r²SCAN predicts that Ti8RhCu3 (P4/mmm) has an unscreened Drude plasma energy of 3.07 eV, a smallest eigenvalue of the unscreened plasma frequency tensor of 1.73 eV, a lowest plasmon energy of 14.62 eV, a plasmonic figure of merit −ε′/ε″ at 633 nm of 0.08, an opaque-surface solar absorptance α_sol of 40 % and a daylight transmittance of a 10 nm film of 16 %.